Simulation summary

At the r2SCAN level, Ba7Pd(BO3)6 (space group R-3) shows a highest polar longitudinal optical phonon frequency of 1334 cm-1.
According to r2SCAN+rVV10, a self-trapped electron polaron in Ba$_{2}$BiMgSb (space group Cmc2$_{1}$, No. 36) (remark: no self-trapped carrier was found) has a stabilisation energy of the self-trapped state of 0.00 eV.
At the r2SCAN level, ErHoO$_{2}$S (space group P3m1, No. 156) (remark: 4f levels left out) shows a computed VBM–CBM gap of 3.43 eV.
At the HSE06 level, LaFeGe2O7 (space group P21/c) shows a high-frequency relative permittivity of 3.71, an index of refraction (n) of 1.93, an optical anisotropy Δn of 0.102, a normal-incidence reflectivity from ε$_{∞}$ of 0.100 and an α$_{e}$ of 16.2 Å³ per formula unit.
According to r2SCAN+rVV10, the 119Sn Mössbauer spectrum of Sn3Se2Cl2 (space group C2/m) has an average isomer shift relative to CaSnO$_{3}$ or SnO$_{2}$ of 3.61 mm/s.
According to r2SCAN, Ga2GeO4 (space group Ama2) has a frequency of the highest phonon mode of 916 cm-1, a maximum longitudinal phonon frequency at the Gamma point of 916 cm-1, a mean vibrational frequency of 356 cm-1, a Debye temperature from the first moment of the phonon density of states of 683 K, a width of the largest phonon bandgap of 144 cm-1 and a ZPVE of 66.2 meV/atom.
According to r2SCAN, As$_{3}$Ir$_{4}$La$_{2}$Mn (space group P-4m2, No. 115) has a computed SOC-corrected band gap of 0.00 eV.
At the HSE06 level, Au$_{3}$V (space group P4/mmm, No. 123) (remark: not the ground state; doubtful; without LO-TO splitting) shows a highest optical phonon frequency at Γ of 245 cm-1.
According to r2SCAN, a slab cut parallel to the (10-10) plane of Cd$_{2}$MgS$_{3}$ (slab thickness ca. 10 Å, Miller indices {211} in the underlying cubic lattice, Zn substitution at the outermost Cd positions) has an electron affinity of 4.45 eV.
According to r2SCAN, the Ag$_{6}$CaY$_{2}$ (10-10) surface (space group P6/mmm, No. 191) (slab thickness = 7.0 Å) has a density of states within about 0.2 eV of the Fermi energy of 0.512 states/eV per atom.
According to r2SCAN+rVV10, AsSSb$_{2}$Y$_{4}$ (space group P2/m, No. 10) has a density of electronic states at ε$_{F}$ of 0.23 per eV per atom.
At the r2SCAN level, SrSiTeO6 (space group #149) shows a pressure coefficient dω/dp of the highest optical phonon of 5.0 cm-1/GPa, a Grueneisen coefficient of the highest-lying vibrational mode of 0.74, a minimum Grüneisen coefficient of vibrational modes with wavenumbers of at least 50 cm-1 of 0.12 and a bulk modulus of 112 GPa.
At the r2SCAN+rVV10 level, In2P2S6 (space group Pc) shows a C$_{44}$ of 10.3 GPa, a C$_{55}$ of 18.7 GPa, a C$_{66}$ of 10.7 GPa, a C$_{15}$ of -3.9 GPa, a C$_{25}$ of 2.1 GPa and a C$_{35}$ of -0.3 GPa.
According to MACE-MPA-0 (machine-learned potential), Cu$_{3}$In$_{2}$Ni (space group P-3m1, No. 164) has an E$_{f}$ of 0.01 eV per atom.
At the PBEsol level, Bi substituting for Te in Ba2SeTe (space group R-3m) (1 in 7) shows a computed widest DOS gap near the Fermi level E$_{F}$ of 0.921 eV and a computed E$_{LUMO}$ − E$_{HOMO}$ of 0.000 eV.
According to r2SCAN+rVV10, NbSeTe (space group P3m1, No. 156) has a Bader volume averaged over Nb sites of 14.5 Å^3, a Bader volume averaged over Te sites of 31.5 Å^3 and a Bader volume averaged over Se sites of 27.4 Å^3.
At the r2SCAN with spin–orbit coupling level, free holes in double perovskite CdO$_{6}$Sr$_{2}$Te shows a Seebeck coefficient (1e+18 cm⁻³ doping, 300 K) of 714 uV/K, a Seebeck coefficient (1e+19 cm⁻³ doping, 300 K) of 516 uV/K, a Seebeck coefficient (1e+20 cm⁻³ doping, 300 K) of 321 uV/K and a Seebeck coefficient (1e+21 cm⁻³ doping, 300 K) of 147 uV/K.
At the r2SCAN level, Ge$_{2}$HgLa$_{2}$ (space group P4/mbm, No. 127) shows an electric field gradient V$_{zz}$ at La of 9.77 ×10²¹ V/m², a η$_{Q}$(La) of 0.48, an abs(C$_{Q}$) for La of 48.7 MHz, a highest-frequency La NQR line of 10.2 MHz and an electric field gradient V$_{zz}$ at Ge of -12.2 ×10²¹ V/m².
At the HSE06 level, C$_{18}$H$_{10}$BrFNNiS$_{10}$ (space group P1, No. 1) shows a highest Ni on-site moment magnitude within atom-centered spheres of 0.20 μ_B.
According to DD-RSH-CAM, the point defect K$_\text{Ba}$ in BaGa$_{4}$O$_{7}$ (space group Pmn2$_{1}$, No. 31) (remark: further charges may be stable) has an acceptor ionization energy (0/-) of 2.47 eV and a transition level ε(0/-) measured down from the CBM of 4.02 eV.
According to r2SCAN, scandium(III) tellurite (Sc$_{2}$(TeO$_{3}$)$_{3}$) (space group Pnma, No. 62) has an energy offset between the first and second valence bands of 0.00 eV.
According to r2SCAN, Ba$_{8}$Bi$_{4}$O$_{24}$Zr$_{3}$ (space group I4/mmm, No. 139) has a conduction-band density-of-states effective mass of 0.60 m_0, an effective density of states in the conduction band at 300 K of 1.2e+19 cm⁻³, an energy distance from the lowest conduction band to the next of 0.49 eV, a m$_{h}$ of 2.6 m_0, a valence band DOS mass of 5.2 m_0 and a 300 K effective density of valence-band states N$_{V}$ of 2.9e+20 cm⁻³.
At the HSE06 level, ZnSiSb2 (space group Pna21) shows a volumetric mass density of 5.071 g/cc, a mean nearest-neighbour distance of 2.591 Å, a lattice parameter a of 7.347 Å, a unit cell dimension b of 8.555 Å, a lattice constant c of 7.023 Å and an avg. NN distance at the Sb site (2 neighbors) of 2.587 Å.
At the r2SCAN level, Ba$_{2}$CaRhSr (space group P4/mmm, No. 123) (remark: metallic, and in good metals electrons carry most of the heat) shows a bulk-to-shear modulus ratio of 1.74, a longitudinal elastic wave velocity (v$_{l}$) of 3.02 km s⁻¹, a shear wave velocity of 1.72 km s⁻¹, an average sound velocity of 1.92 km s⁻¹, a T$_{Debye}$ of 162 K and a minimal lattice thermal conductivity (k$_{min}$) of 0.29 W/m-K.